DFT results

At the r2SCAN+rVV10 level, La6SbAs3P2 (space group C2/m) shows an elastic stiffness constant C46 of -8.4 GPa.
At the r2SCAN+rVV10 level, C7H4AgBrO3 (space group P21/c) shows an elastic stiffness constant C11 of 18.6 GPa, an elastic stiffness constant C12 of 14.3 GPa, an elastic stiffness constant C13 of 9.1 GPa, an elastic stiffness constant C22 of 60.2 GPa, an elastic stiffness constant C23 of 18.1 GPa and an elastic stiffness constant C33 of 52.8 GPa.
At the DFT-r2SCAN level, monoclinic ZnSrTeO5 (space group No. 15) (remark: elastically unstable) shows an elastic stiffness constant C11 of 139 GPa, an elastic stiffness constant C12 of 67.9 GPa, an elastic stiffness constant C13 of 74.5 GPa, an elastic stiffness constant C22 of 210 GPa, an elastic stiffness constant C23 of 86.3 GPa and an elastic stiffness constant C33 of 220 GPa.
According to r2SCAN+rVV10, orthorhombic SnInF3 (space group No. 63) has an elastic stiffness constant C11 of 97.5 GPa, an elastic stiffness constant C12 of 5.1 GPa, an elastic stiffness constant C13 of 19.1 GPa, an elastic stiffness constant C22 of 30.4 GPa, an elastic stiffness constant C23 of 2.0 GPa and an elastic stiffness constant C33 of 31.3 GPa.
According to DFT-r2SCAN, monoclinic CuEr2B4O10 (space group No. 14) has an elastic stiffness constant C44 of 130 GPa, an elastic stiffness constant C55 of 118 GPa, an elastic stiffness constant C66 of 104 GPa, an elastic stiffness constant C15 of -11.1 GPa, an elastic stiffness constant C25 of -3.2 GPa and an elastic stiffness constant C35 of 0.1 GPa.
At the DFT-r2SCAN level, Sc2CoAgSn2 (space group P3m1) shows an elastic stiffness constant C11 of 155 GPa, an elastic stiffness constant C12 of 80.9 GPa, an elastic stiffness constant C13 of 45.9 GPa, an elastic stiffness constant C33 of 108 GPa, an elastic stiffness constant C44 of 54.6 GPa and an elastic stiffness constant C14 of 10.1 GPa.
According to r2SCAN+rVV10, monoclinic YLaSr2Se4 (space group No. 10) has an elastic stiffness constant C46 of 22.2 GPa.
According to DFT-r2SCAN, monoclinic RhNi2Mg8 (space group No. 12) has an elastic stiffness constant C11 of 114 GPa, an elastic stiffness constant C12 of 43.2 GPa, an elastic stiffness constant C13 of 27.8 GPa, an elastic stiffness constant C22 of 107 GPa, an elastic stiffness constant C23 of 43.7 GPa and an elastic stiffness constant C33 of 144 GPa.
At the DFT-r2SCAN level, ZnAlBS4 (space group I-4) shows an elastic stiffness constant C16 of -0.8 GPa.
According to r2SCAN+rVV10, monoclinic Bi2AgSr2 (space group No. 12) has an elastic stiffness constant C44 of 18.6 GPa, an elastic stiffness constant C55 of 17.8 GPa, an elastic stiffness constant C66 of 14.4 GPa, an elastic stiffness constant C15 of 3.4 GPa, an elastic stiffness constant C25 of 0.8 GPa and an elastic stiffness constant C35 of 2.6 GPa.
According to DFT-r2SCAN, hexagonal PtYP (space group No. 194) has an elastic stiffness constant C11 of 249 GPa, an elastic stiffness constant C12 of 143 GPa, an elastic stiffness constant C13 of 87.1 GPa, an elastic stiffness constant C33 of 160 GPa and an elastic stiffness constant C44 of 50.3 GPa.
At the DFT-r2SCAN level, rhombohedral Pd20Sb7 (space group No. 148) shows an elastic stiffness constant C11 of 200 GPa, an elastic stiffness constant C12 of 144 GPa, an elastic stiffness constant C13 of 119 GPa, an elastic stiffness constant C33 of 212 GPa, an elastic stiffness constant C44 of 25.7 GPa and an elastic stiffness constant C14 of 1.3 GPa.
According to DFT-r2SCAN, delta-yttrium dihydride has an elastic stiffness constant C11 of 139 GPa, an elastic stiffness constant C12 of 58.4 GPa and an elastic stiffness constant C44 of 74.9 GPa.
At the r2SCAN+U level, orthorhombic CrCaB3O7 (space group No. 67) shows an elastic stiffness constant C11 of 338 GPa, an elastic stiffness constant C12 of 115 GPa, an elastic stiffness constant C13 of 76.1 GPa, an elastic stiffness constant C22 of 453 GPa, an elastic stiffness constant C23 of 93.7 GPa and an elastic stiffness constant C33 of 398 GPa.
At the r2SCAN+U level, CaMn3O6 (space group P21/c) shows an elastic stiffness constant C44 of 60.3 GPa, an elastic stiffness constant C55 of 63.7 GPa, an elastic stiffness constant C66 of 68.5 GPa, an elastic stiffness constant C15 of -2.6 GPa, an elastic stiffness constant C25 of -3.0 GPa and an elastic stiffness constant C35 of 1.9 GPa.
According to r2SCAN+U, monoclinic VScLa2O6 (space group No. 14) has an elastic stiffness constant C46 of -0.2 GPa.
According to r2SCAN+rVV10, monoclinic AgCsPSe3 (space group No. 14) has an elastic stiffness constant C46 of 2.6 GPa.
According to DFT-r2SCAN, monoclinic RhSbAs (space group No. 14) has an elastic stiffness constant C46 of -24.7 GPa.
According to DFT-r2SCAN, YRuO3 (space group Pnma) has an elastic stiffness constant C11 of 385 GPa, an elastic stiffness constant C12 of 168 GPa, an elastic stiffness constant C13 of 188 GPa, an elastic stiffness constant C22 of 310 GPa, an elastic stiffness constant C23 of 118 GPa and an elastic stiffness constant C33 of 259 GPa.
At the DFT-r2SCAN level, ZrCoGe (space group Pnma) shows an elastic stiffness constant C44 of 97.3 GPa, an elastic stiffness constant C55 of 94.4 GPa and an elastic stiffness constant C66 of 88.2 GPa.
At the DFT-r2SCAN level, tetragonal CuNi3La2P4 (space group No. 115) shows an elastic stiffness constant C11 of 218 GPa, an elastic stiffness constant C12 of 86.2 GPa, an elastic stiffness constant C13 of 91.6 GPa, an elastic stiffness constant C33 of 209 GPa, an elastic stiffness constant C44 of 94.8 GPa and an elastic stiffness constant C66 of 55.5 GPa.
At the DFT-r2SCAN level, pyrostilpnite (silver thioantimonite) shows an elastic stiffness constant C46 of -3.0 GPa.
According to DFT-r2SCAN, HgBeSe2 (space group I-42d) has an elastic stiffness constant C11 of 94.2 GPa, an elastic stiffness constant C12 of 52.4 GPa, an elastic stiffness constant C13 of 49.9 GPa, an elastic stiffness constant C33 of 80.4 GPa, an elastic stiffness constant C44 of 37.8 GPa and an elastic stiffness constant C66 of 41.6 GPa.
According to DFT-r2SCAN, triclinic W2CuTbO8 (space group No. 2) has an elastic stiffness constant C11 of 180 GPa, an elastic stiffness constant C12 of 108 GPa, an elastic stiffness constant C13 of 103 GPa, an elastic stiffness constant C22 of 202 GPa, an elastic stiffness constant C23 of 76.1 GPa and an elastic stiffness constant C33 of 166 GPa.
At the DFT-r2SCAN level, orthorhombic AlInSr2O5 (space group No. 36) shows an elastic stiffness constant C11 of 240 GPa, an elastic stiffness constant C12 of 65.8 GPa, an elastic stiffness constant C13 of 41.7 GPa, an elastic stiffness constant C22 of 94.1 GPa, an elastic stiffness constant C23 of 68.7 GPa and an elastic stiffness constant C33 of 93.3 GPa.
According to r2SCAN+rVV10, C8H9CoNO6 (space group P-1) has an elastic stiffness constant C44 of 17.5 GPa, an elastic stiffness constant C55 of 19.6 GPa, an elastic stiffness constant C66 of 11.8 GPa, an elastic stiffness constant C14 of -1.9 GPa, an elastic stiffness constant C15 of -0.1 GPa and an elastic stiffness constant C16 of -10.3 GPa.
According to DFT-r2SCAN, orthorhombic ordered Mg0.25Cd0.75O (space group No. 65) has an elastic stiffness constant C44 of 64.5 GPa, an elastic stiffness constant C55 of 57.5 GPa and an elastic stiffness constant C66 of 66.7 GPa.
At the r2SCAN+rVV10 level, monoclinic C4H3NO3 (space group No. 14) shows an elastic stiffness constant C44 of 8.3 GPa, an elastic stiffness constant C55 of 4.9 GPa, an elastic stiffness constant C66 of 16.3 GPa, an elastic stiffness constant C15 of 1.1 GPa, an elastic stiffness constant C25 of 1.7 GPa and an elastic stiffness constant C35 of -0.6 GPa.
At the r2SCAN+rVV10 level, monoclinic Bi2PtPdSr (space group No. 11) shows an elastic stiffness constant C46 of -3.5 GPa.
At the r2SCAN+rVV10 level, Sr3PdAs4 (space group Immm) shows an elastic stiffness constant C11 of 87.1 GPa, an elastic stiffness constant C12 of 27.4 GPa, an elastic stiffness constant C13 of 29.0 GPa, an elastic stiffness constant C22 of 117 GPa, an elastic stiffness constant C23 of 48.3 GPa and an elastic stiffness constant C33 of 93.8 GPa.
According to DFT-r2SCAN, tetragonal Ta2La3N5Se2 (space group No. 139) has an elastic stiffness constant C11 of 272 GPa, an elastic stiffness constant C12 of 140 GPa, an elastic stiffness constant C13 of 63.5 GPa, an elastic stiffness constant C33 of 142 GPa, an elastic stiffness constant C44 of 58.9 GPa and an elastic stiffness constant C66 of 129 GPa.
At the DFT-r2SCAN level, cubic CoMn2V (space group No. 225) shows an elastic stiffness constant C11 of 228 GPa, an elastic stiffness constant C12 of 103 GPa and an elastic stiffness constant C44 of 86.1 GPa.